cubic RuS2(100)/cubic CuBr(100) heterojunction by r2SCAN+rVV10 with HSE06 band edges → hole barrier from RuS2 into CuBr 0.116 eV, electron barrier from CuBr into RuS2 -0.322 eV
Ni2PtAl in P4/mmm, #123 by DFT-r2SCAN → ε′(633 nm) -8.4, ε_2 at 633 nm 31
Y3Ru2Ga4 in C2/m, #12 by DFT-r2SCAN → ρλ along the worst axis 36.2 ×10⁻¹⁶ Ω m²
Sr4Nb2O9 in C2/c, #15 by DFT-r2SCAN → effective mass of electrons 2.30 m_e
amorphous Si–C (77 at.% Si and 23 at.% C, ρ = 2.157 g/cm³) by r2SCAN+rVV10 (remark: a learned potential made the glass) → elastic modulus 109.587 GPa, mean nearest-neighbour bond distance 2.187 Å, ΔE_f 0.346 eV/atom, hydrostatic pressure -5.382 GPa
tetragonal YSi2, substitutional In impurity at the Y site, 1 of 10 replaced by DFT-PBEsol → D(E) averaged from about 0.4 eV below to about 0.4 eV above E_F 0.420 states/eV per atom
Gd2CrO6 in I-42m, #121, keeping the Gd2MoO6 lattice by DFT-r2SCAN → largest local spin magnetic moment μ_spin 6.755 μB
FeNb3Se10 in Pm, #6 by r2SCAN+rVV10 → mean atomic volume 21.7 Å^3/atom
Ca3RhPd in Fmmm, #69 by DFT-r2SCAN → mean atomic volume 24.1 Å^3/atom
B3 MgSe, (001) plane strained biaxially by +3% by vdW-DF → E_strain 7.039 meV per atom, mean in-plane normal stress in the tension-positive convention 1.291 GPa
CaMgGeO4 olivine by DFT-r2SCAN → strongest infrared line wavenumber 697 cm-1, absolute infrared intensity of the most intense band 481 km/mol, total infrared intensity 3776 km/mol, maximum polar LO phonon wavenumber 833 cm-1
L21 TbPd2Sn by DFT-r2SCAN (remark: metallic, and in good metals electrons carry most of the heat) → electronic thermal conductivity from the Wiedemann–Franz law at 300 K 6.3 W m⁻¹ K⁻¹, bulk-to-shear modulus ratio 5.95, longitudinal wave speed c_L 3.71 km/s, v_t 1.38 km/s, Debye sound velocity v_D 1.56 km/s, Debye temperature 173 K, minimum lattice thermal conductivity κ_min 0.50 W m⁻¹ K⁻¹
ordered Mg0.5Zn0.5O in P3m1, #156 by DFT-r2SCAN → average LO phonon energy 72 meV
YAlCO in R-3m, -1.6% uniaxial strain along [11-20] by MS0 (remark: doubtful) → effective mass of electrons 0.40 m_e
NaBa4Sb3O12 in Im-3m, interstitial H, in the growth that favours it most by r2SCAN with HSE06 band edges → formation energy (charge +1, Fermi level at VBM) -1.76 eV, formation energy (charge -1, Fermi level at VBM) 5.14 eV
ScNiSi in Pnma, #62 by r2SCAN with the coupling to phonons → linear specific heat coefficient γ_el (r2SCAN, incl. any SOC correction) 4.17 mJ/(mol K²)